First-principles data

compound  space group  functional  result
FeNiGaAl  F-43m  DFT (r2SCAN)  volume of the unit cell 192.2 Å³; number of atoms in the cell 16; volume per atom 12.01 Å³
Mo2Si3C5  R3m  DFT (LDA)  unit cell volume (hexagonal axes) 331.0 Å³; number of formula units Z 3
La2O2Se  P-3m1  r²SCAN+D4  unit cell volume (5 atoms) 103.2 Å³
MgHfPt4Zn2  P4/mmm  r²SCAN+SOC  unit cell volume 124.2 Å³; number of atoms in the cell 8; volume per atom 15.52 Å³
ScMoSnN  P6_3mc  MACE-MPA-0 (machine-learned potential)  volume of the conventional unit cell (Z = 2) 126.1 Å³; volume per atom 15.76 Å³
RbBr  Pm-3m  DFT (LDA)  cell volume V (2 atoms) 62.43 Å³
Gd2O2Se  I4/mmm  DFT-PBEsol  unit cell volume 176.8 Å³; number of formula units Z 2
corundum-type Ti2O3  R-3c  HSEsol  unit cell volume (hexagonal axes, 30 atoms) 306.6 Å³
hexagonal ZnIn2S4  P6_3mc  DFT (LDA)  conventional cell volume (14 atoms) 303.1 Å³
AgCu2PSe4  P-42m  optB88-vdW  volume of the conventional unit cell 238.1 Å³; number of atoms in the cell 8
PbS  P-1  r²SCAN+rVV10  unit cell volume 2126 Å³; number of formula units Z 40
TlTaWO6  Ima2  DFT (r2SCAN)  cell volume V (36 atoms) 564.8 Å³
Cu17Sn2  R-3m  DFT (r2SCAN)  conventional cell volume (hexagonal axes, 57 atoms) 743.3 Å³
YZrIrO6  Pca21  r²SCAN+rVV10  cell volume V (Z = 4) 436.0 Å³
MgO  Fm-3m  DFT (LDA)  cell volume 73.80 Å³; number of formula units Z 4
ZrSnSe4  I-4  DFT-PBEsol  unit cell volume (Z = 2) 364.4 Å³